LiGeI3 (space group R3m)
functional: r²SCAN+D4
exfoliation energy: 12.0 meV/Å²

ThOBr (space group R-3m)
functional: r²SCAN+rVV10
exfoliation energy: 14.0 meV/Å²

CrOCl (space group Pmmn)
functional: r²SCAN+rVV10
exfoliation energy: 15.1 meV/Å²

AsTeI (space group P3m1)
functional: r²SCAN+rVV10
exfoliation energy: 18.6 meV/Å²

sodium tin arsenide (NaSn2As2) (space group R-3m)
functional: r²SCAN+rVV10
exfoliation energy: 80.0 meV/Å²

Bi2S3 (space group R-3m)
functional: r²SCAN+D4
exfoliation energy: 14.6 meV/Å²

indium telluride (In2Te3) (space group C2/m)
functional: r²SCAN+rVV10
exfoliation energy: 13.5 meV/Å²

WO2Br2 (space group Cc)
functional: optB86b-vdW
exfoliation energy: 15.9 meV/Å²

Pb2SnIF5 (space group Cm)
functional: optB86b-vdW
exfoliation energy: 25.4 meV/Å²

HSi2O3Br (space group P1)
functional: rev-vdW-DF2
exfoliation energy: 8.4 meV/Å²

ilmenite-type TiSnO3 (space group R-3)
functional: vdW-DF-cx
exfoliation energy: 14.4 meV/Å²

cesium rubidium oxide (CsRbO) (space group R3m)
functional: r²SCAN+rVV10
exfoliation energy: 11.4 meV/Å²
depth of a free layer's highest filled level below the vacuum's: 1.61 eV
net moment of a free layer: 0 μB per nm²
calculated excess of a free layer's least direct gap over its band gap: 0.41 eV
calculated excess of a free layer's band gap over the crystal's: -0.91 eV

LuOBr (space group P4/nmm)
functional: optB86b-vdW
exfoliation energy: 19.5 meV/Å²

In2Te5(I) (space group Cc)
functional: r²SCAN+rVV10
exfoliation energy: 18.2 meV/Å²
exfoliation energy without the dispersion term: 6.0 meV/Å²

Tl2O (space group R-3m)
functional: rev-vdW-DF2
exfoliation energy: 17.5 meV/Å²

Bi2Ge2Po2Te3 (space group P3m1)
functional: r²SCAN+D4
exfoliation energy: 17.9 meV/Å²

YPoCl (space group Pmmn)
functional: r²SCAN+rVV10
exfoliation energy: 13.0 meV/Å²

Sr2PaN2 (space group P-3m1)
functional: vdW-DF-cx
exfoliation energy: 72.0 meV/Å²

La2GeBr2 (space group P-3m1)
functional: r²SCAN+rVV10
exfoliation energy: 12.3 meV/Å²

SnGeS2 (space group Pmc2_1)
functional: optB86b-vdW
exfoliation energy: 34.8 meV/Å²

zirconium titanium selenide (ZrTiSe4) (space group P2/m)
functional: optB86b-vdW
exfoliation energy: 25.5 meV/Å²

TlAuO (space group Cmmm)
functional: rev-vdW-DF2
exfoliation energy: 14.6 meV/Å²

TiNI (space group P3m1)
functional: r²SCAN+rVV10
exfoliation energy: 20.8 meV/Å²

PbFCl-type CaBrF
functional: r²SCAN+rVV10
exfoliation energy: 16.7 meV/Å²